r2SCAN+U+rVV10 run on TiTaF₇ in Cm finished: conventional cell volume = 503.3 Å³, number of formula units Z = 4, volume per atom = 13.98 Å³
optB86b-vdW run on TlNbOI₄ in C2 finished: unit cell volume (14 atoms) = 447.4 Å³
PET-OMat-S (machine-learned potential) run on Cd₂BVO₆ in R3 finished: conventional cell volume (hexagonal axes) = 353.9 Å³, number of formula units Z = 3
DFT (PBEsol) run on PtPdTe₄ in P3̄m1 finished: unit cell volume (6 atoms) = 144.7 Å³
PET-MAD-S 1.6+D3(BJ) (machine-learned potential) run on FrCsPb₂F₆ in Fm3̄m finished: cell volume V = 897.0 Å³, number of formula units Z = 4
MACE-MPA-0 (machine-learned potential) run on YNbO₄ in P2₁/c finished: unit cell volume = 163.5 Å³, number of formula units Z = 2
r2SCAN meta-GGA run on BaAu in Pnma finished: cell volume V = 267.8 Å³, number of atoms in the cell = 8
DFT (PBEsol) run on WVGeSi₃ in Cm finished: volume of the conventional unit cell = 161.3 Å³, number of formula units Z = 2, volume per atom = 13.44 Å³
r2SCAN+rVV10 run on Bi2Mo2O7 in Fd-3m finished: conventional cell volume (88 atoms) = 1143 Å³, volume per atom = 12.99 Å³
r2SCAN+SOC run on CsTlSiCl₅Br in Imm2 finished: unit cell volume (18 atoms) = 516.0 Å³, volume per atom = 28.67 Å³
r2SCAN meta-GGA run on AlW₄ in I4/m finished: unit-cell volume (10 atoms) = 156.5 Å³
r2SCAN+rVV10 run on Al₃GaTe₁₀ in Cm finished: volume of the conventional unit cell = 919.2 Å³, number of formula units Z = 2
r2SCAN meta-GGA run on Ac₃BSe₆ in Cmc2₁ finished: unit cell volume = 1228 Å³, number of atoms in the cell = 40
DFT (PBEsol) run on VSiC₂ in R3m finished: volume of the conventional unit cell (hexagonal axes, Z = 3) = 129.7 Å³
DFT (PBEsol) run on NbVMoSi in Ama2 finished: unit-cell volume = 229.9 Å³, number of formula units Z = 4
DFT (PBEsol) run on Cs₂HgSnTe₄ in I4̄2m finished: unit cell volume (16 atoms) = 606.9 Å³, volume per atom = 37.93 Å³
r2SCAN meta-GGA run on Li₄MnVO₈ in F4̄3m finished: volume of the conventional unit cell (56 atoms) = 554.4 Å³
DFT-LDA run on Cs₃Cu₂Br₅ in P2₁/m finished: volume of the unit cell = 652.0 Å³, number of atoms in the cell = 20
PBE+D3(BJ) run on Hf₃S₅Se in P3m1 finished: volume of the conventional unit cell (Z = 1) = 198.7 Å³
DFT (PBEsol) run on Cu₂CdSnSeTe₃ in Cm finished: cell volume (16 atoms) = 447.9 Å³
OFR2 run on Al2ZrO5 in Cmcm finished: volume of the conventional unit cell = 355.7 Å³, number of atoms in the cell = 32
SevenNet-0 (machine-learned potential) run on Zn₈Se₃Te₅ in P3m1 finished: cell volume = 437.5 Å³, number of formula units Z = 1, volume per atom = 27.34 Å³
HSEsol run on VMoIrCu in Pmmm finished: unit cell volume = 52.49 Å³, number of atoms in the cell = 4
SG4 run on InGa₃P₂Sb₂ in C2 finished: unit cell volume = 401.1 Å³, number of formula units Z = 2
r2SCAN meta-GGA run on Ba5As2P in Ama2 finished: cell volume (32 atoms) = 1191 Å³, volume per atom = 37.23 Å³
r2SCAN meta-GGA run on tau-boride Ta₂Co₂₁B₆ finished: unit cell volume = 1139 Å³, number of atoms in the cell = 116
DFT-LDA run on HgMgTe₂ in R3m finished: cell volume V (hexagonal axes) = 392.2 Å³, number of formula units Z = 3, volume per atom = 32.68 Å³
r2SCAN meta-GGA run on rutile-type ZrO₂ finished: volume of the unit cell = 77.18 Å³, number of formula units Z = 2, volume per atom = 12.86 Å³
r2SCAN+rVV10 run on CsKPt in P6₃/mmc finished: unit cell volume (6 atoms) = 193.6 Å³
PET-MAD-S 1.6 (machine-learned potential) run on LiHg₂TlSeS₃ in Cm finished: unit-cell volume = 413.3 Å³, number of formula units Z = 2
rev-vdW-DF2 run on MoSe2 in P-6m2 finished: unit-cell volume = 67.18 Å³, number of formula units Z = 1
PET-MAD-S 1.6+D3(BJ) (machine-learned potential) run on HgCdSTe in R3m finished: volume of the conventional unit cell (hexagonal axes) = 357.4 Å³, number of formula units Z = 3, volume per atom = 29.78 Å³